Calculated properties

We ran r2SCAN on Na2PtPb3 in Cmcm, orthorhombic and found that its volume of the unit cell (Z = 4) is 664.6 Å³. We ran HSE06 on AlB2-type WB2 in P6/mmm and found that its volume of the unit cell is 26.03 Å³, its number of formula units Z is 1 and its volume per atom is 8.676 Å³. We ran r2SCAN+U+rVV10 on Cs2CrSnCl6 in C2/c, monoclinic and found that its volume of the unit cell (40 atoms) is 1253 Å³. We ran OFR2 on AgAl2Se3I in Cm, monoclinic and found that its volume of the unit cell (14 atoms) is 375.4 Å³. When BaAl2S4 (barium thioaluminate) in P4/nbm, tetragonal is calculated with r2SCAN, the volume of the unit cell (14 atoms) is 360.6 Å³ and the volume per atom is 25.76 Å³. When MgAl2O4 (magnesium aluminate) in R3m, rhombohedral is calculated with SevenNet-0 (machine-learned potential), the volume of the unit cell (hexagonal axes, Z = 6) is 407.2 Å³. We ran r2SCAN on Ti2GaSi in I41md and found that its volume of the unit cell is 249.0 Å³ and its number of atoms in the cell is 16. We ran MACE-MPA-0 (machine-learned potential) on Au3Sn in Fm-3m, cubic and found that its volume of the unit cell is 316.4 Å³, its number of formula units Z is 4 and its volume per atom is 19.77 Å³. We ran r2SCAN on TaSn in F-43m, cubic and found that its volume of the unit cell is 249.1 Å³ and its number of atoms in the cell is 8. When K2MgNiSi2O7 in P312, trigonal is calculated with r2SCAN+U, the volume of the unit cell (Z = 1) is 146.2 Å³ and the volume per atom is 11.25 Å³. We ran PET-OMat-S (machine-learned potential) on Ti4Co3Ni in Amm2, orthorhombic and found that its volume of the unit cell (Z = 2) is 215.3 Å³. We ran PET-OMat-S (machine-learned potential) on SrAu4Sb in F-43m, cubic and found that its volume of the unit cell (Z = 4) is 533.0 Å³. When BaMnAu2 in P4/mmm is calculated with PBEsol, the volume of the unit cell (4 atoms) is 88.12 Å³. We ran PBEsol on Zn3P2O8 in P-1, triclinic and found that its volume of the unit cell is 146.0 Å³, its number of formula units Z is 1 and its volume per atom is 11.23 Å³. When ZnGeN2 (zinc germanium nitride) in P-6m2, hexagonal is calculated with PBE+D3(BJ), the volume of the unit cell is 51.71 Å³ and the number of atoms in the cell is 4. When InHf3N2 in P6_3/mmc, hexagonal is calculated with r2SCAN, the volume of the unit cell (12 atoms) is 179.8 Å³. When Pt4Se3Cl2 in P-3m1, trigonal is calculated with r2SCAN+rVV10, the volume of the unit cell is 360.2 Å³ and the number of atoms in the cell is 18. We ran r2SCAN+rVV10 on Rb6Cu4Pd5S12 in C2/m, monoclinic and found that its volume of the unit cell is 1276 Å³ and its number of atoms in the cell is 54. When AgH2OCl in Pmma is calculated with MACE-MPA-0+D3(BJ) (machine-learned potential), the volume of the unit cell (Z = 2) is 139.5 Å³. We ran PBE on MgZnTe2 in P-4m2, tetragonal and found that its volume of the unit cell is 127.9 Å³ and its number of formula units Z is 1. We ran r2SCAN on VGeSb in I4mm and found that its volume of the unit cell is 102.4 Å³ and its number of formula units Z is 2. We ran r2SCAN+U on ZnMnF4 in P2/c, monoclinic and found that its volume of the unit cell (12 atoms) is 145.1 Å³. When BaZnSn3 in I4mm, tetragonal is calculated with r2SCAN, the volume of the unit cell is 287.1 Å³, the number of formula units Z is 2 and the volume per atom is 28.71 Å³. When Nb3CoB7 in Cmcm, orthorhombic is calculated with r2SCAN, the volume of the unit cell (Z = 4) is 398.2 Å³ and the volume per atom is 9.050 Å³.